Computed values

NaPb2YBr8 [P2/m] by r²SCAN+rVV10 → hole mass (at 17° from the normal to the ab plane) 0.61 m_e, hole mass (at 17° from a) 1.7 m_e, hole mass (along b) 11 m_e
WIr5 [Cmmm] by r²SCAN → shear modulus 223 GPa, Young's modulus 557 GPa, Poisson ratio 0.25, density 22 g/cm³, hydrostatic bulk modulus 368 GPa, universal anisotropy index 0.22
SrLa2Au3 [P4/mmm] by r²SCAN → width of hyperbolic range 0.00 eV, mean interband ε2 from 800 to 2500 nm 28
Hf2IrAu3 [P4mm] by r²SCAN (remark: metallic, and in good metals electrons carry most of the heat) → bulk over shear modulus 4.14, longitudinal sound speed 3.72 km/s, transverse sound speed 1.59 km/s, mean sound speed 1.80 km/s, Debye temperature 205 K, minimum lattice thermal conductivity 0.56 W/(m K)
YCo3GeB [P6/mmm] by r²SCAN → mean Bader charge (Y) 1.67 e, mean Bader charge (Co) -0.31 e, mean Bader charge (Ge) -0.31 e, mean Bader charge (B) -0.44 e
AgScGeS3 [Cmcm] by r²SCAN → energy above hull 94 meV/atom, cohesive energy 4.25 eV/atom, density 4.22 g/cm³
C4H5NO3 [P212121], at 3 GPa by rVV10 (remark: doubtful) → electron effective mass 5.28 electron masses
Rb2BiNpS4 [P2/m] by HSE06 → calculated band gap 1.83 eV
CsTlGeSeS2 [C2/m] by r²SCAN+rVV10 → distance to the next valence band 0.05 eV
P63/mmc Zr(0001) on F-43m GaSb(111)A by r²SCAN+rVV10 → shortest distance across 2.73 Å, interface dipole 0.36 eV
Rb2Ag2HfTe4 [C222] by r²SCAN+rVV10 → bulk over shear modulus 2.01, longitudinal sound speed 2.57 km/s, transverse sound speed 1.41 km/s, mean sound speed 1.57 km/s, Debye temperature 144 K, minimum lattice thermal conductivity 0.28 W/(m K)
La2RhPt3Zn4 [P-4m2] by r²SCAN → reflectance (450 nm) 51 %, reflectance (550 nm) 52 %, reflectance (633 nm) 55 %, reflectance (650 nm) 57 %